DFT results

* ordered Si0.5Ge0.5 (P-3m1), +1% biaxial strain in the (0001) plane: Tersoff (force field) E(ε) − E(0) 2.617 meV/atom, mean in-plane stress (negative in compression) 1.943 GPa
* wurtzite AlN (P63mc), +0.5% biaxial strain in the (0001) plane: MEAM (force field) E(ε) − E(0) 0.578 meV/atom, mean in-plane stress (negative in compression) 1.746 GPa
* Ag (metallic silver), +1.5% shear strain between [001] and [110]: MACE-MPA-0 (machine-learned potential) E(ε) − E(0) 0.517 meV/atom, shear stress τ 0.614 GPa
* B1 lead monosulfide, +1% biaxial strain in the (001) plane: DFT (PBEsol) E(ε) − E(0) 2.376 meV/atom, mean in-plane stress (negative in compression) 1.504 GPa
* Ge2Si (I4_1/amd), +3% biaxial strain in the (001) plane, other dimensions held: GFN1-xTB (tight binding) E(ε) − E(0) 19.85 meV/atom, mean in-plane stress (negative in compression) 4.105 GPa
* Cu (Fm-3m), +1.6% biaxial strain in the (001) plane: RPBE (remark: doubtful) E(ε) − E(0) 1.417 meV/atom
* GaN (gallium mononitride), -3% uniaxial strain along [0001], other dimensions held: Stillinger-Weber (force field) E(ε) − E(0) 12.09 meV/atom, σ_uniaxial (tensile > 0) -11.38 GPa
* ZnSe (zinc monoselenide), +1% uniaxial strain along [111]: DFT (PBE) E(ε) − E(0) 0.789 meV/atom, σ_uniaxial (tensile > 0) 0.998 GPa
* Li2ZrN2 (lithium zirconium nitride) (P-3m1), +0.8% biaxial strain in the (0001) plane: MACE-MPA-0 (machine-learned potential) E(ε) − E(0) 1.523 meV/atom, mean in-plane stress (negative in compression) 2.907 GPa
* hexagonal close-packed rhenium, +1.5% biaxial strain in the (10-10) plane: PET-MAD-S 1.6 (machine-learned potential) E(ε) − E(0) 9.990 meV/atom, mean in-plane stress (negative in compression) 7.343 GPa
* titanium platinum selenide (Ti2Pt3Se10) (P-3m1), -1% biaxial strain in the (11-20) plane: PBE+D3(BJ) E(ε) − E(0) 1.547 meV/atom, mean in-plane stress (negative in compression) -1.159 GPa
* ordered Hf0.25Ti0.75Si2 (C222), +2% biaxial strain in the (001) plane: PET-MAD-S 1.6 (machine-learned potential) E(ε) − E(0) 10.52 meV/atom, mean in-plane stress (negative in compression) 5.603 GPa
* antifluorite disodium selenide, +0.5% biaxial strain in the (111) plane: RPBE E(ε) − E(0) 0.231 meV/atom, mean in-plane stress (negative in compression) 0.245 GPa
* indium scandium oxide (InScO3) (P6_3/mmc), -1% biaxial strain in the (0001) plane: MACE-MPA-0 (machine-learned potential) E(ε) − E(0) 2.658 meV/atom, mean in-plane stress (negative in compression) -3.300 GPa
* ordered GaTe0.5Se0.5 (P-6m2), -1.6% uniaxial strain along [1-100]: PBEsol+D3(BJ) E(ε) − E(0) 1.752 meV/atom, σ_uniaxial (tensile > 0) -1.291 GPa
* strontium zirconium ruthenium oxide (Sr2ZrRuO6) (P4/mmm), -0.5% uniaxial strain along [001]: SevenNet-l3i5 (machine-learned potential) E(ε) − E(0) 0.274 meV/atom, σ_uniaxial (tensile > 0) -1.291 GPa
* MgZnO2 (P-6m2), +1% biaxial strain in the (0001) plane: PET-MAD-S 1.6 (machine-learned potential) E(ε) − E(0) 1.699 meV/atom, mean in-plane stress (negative in compression) 2.387 GPa
* wurtzite zinc monosulfide, +2% biaxial strain in the (0001) plane, other dimensions held: Stillinger-Weber (force field) E(ε) − E(0) 7.576 meV/atom, mean in-plane stress (negative in compression) 2.974 GPa
* AuGa2 intermetallic (Fm-3m), +1.5% uniaxial strain along [001]: CHGNet 0.3.0 (machine-learned potential) E(ε) − E(0) 0.193 meV/atom, σ_uniaxial (tensile > 0) 0.125 GPa
* ordered Sc0.5In0.5N (P4/mmm), +2.4% shear strain between [001] and [110]: DFT (r2SCAN) E(ε) − E(0) 3.113 meV/atom, shear stress τ 3.380 GPa
* SnGeSi4 (I-4m2), +1.5% biaxial strain in the (001) plane: DFT-LDA E(ε) − E(0) 4.409 meV/atom, mean in-plane stress (negative in compression) 2.120 GPa
* 3C-carborundum, -1.6% uniaxial strain along [110]: MACE-MPA-0 (machine-learned potential) E(ε) − E(0) 3.434 meV/atom, σ_uniaxial (tensile > 0) -6.555 GPa
* AlSb (aluminium antimonide), +0.5% biaxial strain in the (001) plane: PBE+SOC E(ε) − E(0) 0.360 meV/atom, mean in-plane stress (negative in compression) 0.387 GPa
* NaCl-type strontium monosulfide, +3.6% biaxial strain in the (001) plane, other dimensions held: PET-MAD-S 1.6 (machine-learned potential) E(ε) − E(0) 27.62 meV/atom, mean in-plane stress (negative in compression) 4.027 GPa